{"compound": "tetragonal lead tellurite", "method": "GGA-PBE", "magnetic moment [μB/formula unit]": 0.00}